DFT results

HSE06 hybrid DFT gives Cu7Mn4InGe4Se16 (P1) a net moment per formula unit of 18.25 μB.
r²SCAN+rVV10 gives Hg2SnCl6 (P1) a net magnetic moment of 0.00 μB/formula unit.
r2SCAN meta-GGA gives BiCuCl4 (I41/a) a total spin moment of 0.00 μB per formula unit.
r2SCAN meta-GGA predicts that rhombohedral AlCoAg (R3m) (remark: another spin order may be lower) has a total magnetization of 1.39 μB per formula unit.